r²SCAN+rVV10 run on C28H16Cu2FeN12 (space group P-1), self-trapped hole polaron finished: trapping energy = 0.03 eV